First-principles data

NaAgYInI6 (R3)
functional: PBEsol
unit cell volume (hexagonal axes, 30 atoms): 1137 Å³

ScB3O6 (C2)
functional: r2SCAN
unit cell volume (Z = 2): 229.6 Å³

c-BAs
functional: PET-OMAD-S (machine-learned potential)
conventional cell volume: 109.1 Å³
number of atoms in the cell: 8
volume per atom: 13.63 Å³

L10 CoPt (P4/mmm)
functional: PBE
unit-cell volume (Z = 1): 26.97 Å³

ordered Sr2Sn2.5Ge0.5O8 (Cm)
functional: r2SCANh
volume of the conventional unit cell: 771.7 Å³
number of atoms in the cell: 52

Rb2MnSe2 (Ibam)
functional: PET-OMat-S (machine-learned potential)
conventional cell volume (Z = 4): 685.0 Å³

BaTi5Al3 (P4/nmm)
functional: r2SCAN
cell volume (Z = 2): 387.9 Å³
volume per atom: 21.55 Å³

TiNbS (P4/nmm)
functional: rev-vdW-DF2
volume of the unit cell: 98.24 Å³
number of formula units Z: 2

Pd6Hg2B (Fm-3m)
functional: r2SCAN
volume of the unit cell: 549.4 Å³
number of atoms in the cell: 36

TbPdAs (P63mc)
functional: r2SCAN
unit cell volume: 119.7 Å³
number of atoms in the cell: 6

Ti2Sn (P63/mmc)
functional: r2SCAN
cell volume V: 108.9 Å³
number of formula units Z: 2
volume per atom: 18.15 Å³

Sn2HfGe3Se12 (P1)
functional: PBEsol
unit cell volume (18 atoms): 505.3 Å³
volume per atom: 28.07 Å³